When BiSnSc4N2 in #187 is calculated with r²SCAN, the energy width ΔE of the hyperbolic window is 0.22 eV and the mean interband ε″ (800–2500 nm) is 38.